First-principles data

formula, symmetry, functional, result
Cu5Pd6Sb, Cmmm, r2SCAN meta-GGA, NN Pd–Cu separation 2.58 Å; NN Pd–Sb separation 2.67 Å
Ag2Be2F7Na, R32, r2SCAN meta-GGA, NN Be–F separation 1.53 Å; NN Na–F separation 2.29 Å; NN Ag–F separation 2.47 Å
TlZnRhF6, Imma, r2SCAN meta-GGA, NN Zn–F separation 1.95 Å; NN Rh–F separation 1.97 Å; NN Tl–F separation 2.70 Å
CuSO4, Pban, r2SCAN+rVV10, NN S–O separation 1.48 Å; NN Cu–O separation 1.95 Å
O2PdRb4, R-3m, r2SCAN+rVV10, NN Pd–O separation 2.10 Å; NN Rb–O separation 2.68 Å
Ca2CuO2Cl2, I4/mmm, r2SCAN meta-GGA, NN Cu–O separation 1.92 Å; NN Ca–O separation 2.48 Å; NN Cu–Cl separation 2.76 Å
C6H4CsNO3, P21/c, r2SCAN+rVV10, NN N–H separation 1.03 Å; NN C–H separation 1.08 Å; NN C–O separation 1.25 Å; NN C–N separation 1.36 Å; NN Cs–O separation 2.90 Å
Cs2H2F, C2/m, r2SCAN+rVV10, minimum H–H interatomic distance 0.77 Å; NN Cs–F separation 2.91 Å
Sc2HfCo2, Cmmm, r2SCAN meta-GGA, NN Hf–Co separation 2.70 Å; NN Sc–Co separation 2.72 Å
CeSe6Tl3Y2, C2/m, r2SCAN+rVV10, NN Y–Se separation 2.87 Å; NN Ce–Se separation 2.96 Å; NN Tl–Se separation 3.26 Å
Ba6OSb3, Cmc21, r2SCAN+rVV10, NN Ba–O separation 2.50 Å; NN Ba–Sb separation 3.42 Å
K3NaTe2O8, P-3m1, r2SCAN meta-GGA, NN Te–O separation 1.81 Å; NN Na–O separation 2.37 Å; NN K–O separation 2.51 Å
BiIn2LaTe4, P2/m, r2SCAN+rVV10, NN Bi–Te separation 3.19 Å; NN La–Te separation 3.21 Å; NN In–Te separation 3.32 Å
GdLu3S6, P21/m, r2SCAN meta-GGA, NN Lu–S separation 2.60 Å; NN Gd–S separation 2.82 Å
K2C3O3N3H, Cmcm, r2SCAN meta-GGA, NN N–H separation 1.02 Å; NN C–O separation 1.26 Å; NN C–N separation 1.34 Å; NN K–O separation 2.78 Å
C4Ta2V3, C2/m, r2SCAN meta-GGA, NN V–C separation 1.97 Å; NN Ta–C separation 2.10 Å
Ba5O10Sb2, Cmc21, r2SCAN meta-GGA, NN Sb–O separation 1.93 Å; NN Ba–O separation 2.47 Å
Ba2NiO6Os, P-3m1, r2SCAN+U, NN Os–O separation 1.92 Å; NN Ni–O separation 2.03 Å; NN Ba–O separation 2.83 Å
Br5ClTl3, C2/m, r2SCAN+rVV10, NN Tl–Br separation 2.59 Å; NN Tl–Cl separation 2.74 Å
MnSe4TiZr, Cm, r2SCAN meta-GGA, NN Ti–Se separation 2.61 Å; NN Mn–Se separation 2.62 Å; NN Zr–Se separation 2.64 Å
Nb3MoSe8, Pm, r2SCAN+rVV10, NN Mo–Se separation 2.54 Å; NN Nb–Se separation 2.59 Å
La2Si3Zn, P-6m2, r2SCAN meta-GGA, minimum Si–Si interatomic distance 2.41 Å; NN Zn–Si separation 2.41 Å; NN La–Si separation 3.21 Å
As2IrLaRh, P4/nmm, r2SCAN meta-GGA, NN Ir–As separation 2.46 Å; NN Rh–As separation 2.55 Å; NN La–As separation 3.24 Å
Cl6RbSrV, P312, r2SCAN+U+rVV10, NN V–Cl separation 2.40 Å; NN Sr–Cl separation 2.87 Å; NN Rb–Cl separation 3.23 Å
Cl2O6Pb3Se2, C2/c, r2SCAN meta-GGA, NN Se–O separation 1.68 Å; NN Pb–O separation 2.47 Å; NN Pb–Cl separation 2.96 Å
Al3CuLa3Sn2, P-62m, r2SCAN meta-GGA, NN Cu–Al separation 2.78 Å; NN La–Cu separation 2.94 Å; NN Al–Sn separation 3.08 Å
BaPtZn3, Cmcm, r2SCAN meta-GGA, minimum Zn–Zn interatomic distance 2.55 Å; NN Pt–Zn separation 2.57 Å; NN Ba–Pt separation 3.41 Å
LiO6RhTe, P-31c, r2SCAN meta-GGA, NN Te–O separation 1.94 Å; NN Rh–O separation 1.96 Å; NN Li–O separation 2.21 Å
FeSb2 (iron diantimonide), I4/mcm, r2SCAN meta-GGA, minimum Fe–Fe interatomic distance 2.79 Å; NN Fe–Sb separation 2.87 Å
As3Rb2, Fmmm, r2SCAN+rVV10, minimum As–As interatomic distance 2.39 Å; NN Rb–As separation 3.57 Å
Hf2Sc, C2/c, r2SCAN meta-GGA, minimum Hf–Hf interatomic distance 3.11 Å; NN Sc–Hf separation 3.14 Å
Bi2Cl9CsTl2, P-3m1, r2SCAN+rVV10, NN Bi–Cl separation 2.59 Å; NN Tl–Cl separation 3.32 Å; NN Cs–Cl separation 3.70 Å